First-principles data

1. monoclinic PbHgSeTe (P2/m, monoclinic): optPBE-vdW average DOS within approximately ±0.2 eV of the Fermi level 0.282 states/eV per atom
2. CaIr2Al9 (I41/amd): DFT-r2SCAN reflectance at 450 nm 55 %, reflectance at 550 nm 58 %, reflectance at 633 nm 57 %, reflectance at 650 nm 57 %
3. InGaZnO4 (P2/m), Hf on In's site next to Hf on In's site, an ordered alloy: DFT-r2SCAN binding energy E_b (positive if bound) for Hf_In^{+} + Hf_In^{+} → (Hf_In–Hf_In)^{2+} 0.03 eV
4. tetragonal Ta2RuNi (P4/mmm, tetragonal): BEEF-vdW calculated bandgap 0.0 eV
5. monoclinic Ni3Zn (C2/m, monoclinic): DFT-r2SCAN CIELAB lightness 84, CIELAB a* 0.00, b* 5, C* value in CIELAB color space 5
6. rhombohedral In2Ga5PSb6 (R3m, rhombohedral), pressure: 1.5 GPa: optPBE-vdW mean atomic volume 30 Å³ per atom
7. tetragonal FeTaO4 (I-4m2, tetragonal), -1.2% biaxial strain parallel to (001): DFT-HSE06 mean atomic volume 12 Å³ per atom
8. Cd3ZnTe4 (P-43m), at 300 K: r2SCAN+rVV10 size of cubic forces relative to harmonic forces in per cent for classical thermal motion 23, four-phonon scattering as a percentage of all scattering of heat-carrying phonons 27, coherence contribution to lattice thermal conductivity in percent 3
9. Ba5Bi4 (Cmce): r2SCAN+rVV10 shifted to the HSE06 gap refractive index in the long-wavelength limit 3.37, high-frequency dielectric constant ε_∞ 11.4, RI at 589 nm 3.75, birefringence in the long-wavelength limit 0.019, birefringence at a wavelength of 589 nm 0.162, E_onset (direct absorption, α = 1/μm) 0.87 eV
10. AgAu3Sn2 (Cmcm): DFT-r2SCAN reflectance at 450 nm 70 %, reflectance at 550 nm 70 %, reflectance at 633 nm 69 %, reflectance at 650 nm 70 %
11. rhombohedral Fr3Mn2O8 (R-3m, rhombohedral): r2SCAN+U V_zz(Mn) 5.20 ×10²¹ V/m², electric field gradient asymmetry η at the manganese nucleus 0.03, Mn quadrupolar coupling constant C_Q (absolute value) 41.5 MHz, highest zero-field quadrupole resonance frequency of the Mn nuclei 12.4 MHz
12. LaOCl(001) (P4/nmm) grown on SiO2(100) (P41212): r2SCAN+rVV10 shortest interfacial contact distance 2.06 Å
13. rhombohedral GaAlO3 (R-3, rhombohedral): DFT-HSE06 E_form -2.5 eV/atom
14. tetragonal YPd9Au2 (P4/mmm, tetragonal): DFT-r2SCAN average QTAIM charge of Y 1.74 e, average QTAIM charge of Pd -0.16 e, average QTAIM charge of Au -0.16 e
15. rhombohedral Y2CBr2 (R-3m, rhombohedral): r2SCAN+rVV10 and r2SCAN ν of the strongest IR band 288 cm⁻¹, absolute infrared intensity of the most intense band 5132 km/mol, sum of IR intensities 6270 km/mol, maximum polar LO phonon wavenumber 547 cm⁻¹
16. Sr12As6N (R-3): r2SCAN+rVV10 E_form -1.1 eV/atom
17. tetragonal Ba2Sc2O5 (P4/mmm, tetragonal), pressure: 6 GPa: DFT (LDA) calculated minimum direct energy gap 1.522 eV
18. Rh2Cu5 (C2/c): DFT-r2SCAN reflectance at 450 nm 62 %, reflectance at 550 nm 65 %, reflectance at 633 nm 67 %, reflectance at 650 nm 67 %
19. LaAg2AlIn (I4mm), 1 + 1 superlattice: DFT (LDA) (remark: doubtful: it includes the strain energy of another functional's geometry) E_form -0.3 eV/atom
20. cubic Cu3PO4 (P-43m, cubic): MACE-MPA-0 (machine-learned potential) E_form -1.2 eV/atom
21. Sc4RhZn3 (P4/mmm): DFT-r2SCAN unscreened free-carrier plasma energy ħω_p 4.71 eV, lowest of the three principal unscreened plasma energies 4.34 eV, energy of the lowest plasmon mode 13.14 eV, −ε′/ε″ (633 nm) 0.11, solar absorptance of an opaque sample 47 %, luminous transmittance of a 10 nm thick film 34 %
22. orthorhombic K2MoOCl5 (Pnma, orthorhombic), (100) surface, a half layer of Cl termination above Cl, from the bulk band edges: r2SCAN+rVV10 surface IP 6.6 eV
23. rhombohedral NiGe(BO3)2 (R-3, rhombohedral): r2SCAN+U mean atomic volume 9 Å³ per atom
24. monoclinic Sr2VN3 (C2/c, monoclinic): DFT-r2SCAN maximum polar LO phonon wavenumber 964 cm⁻¹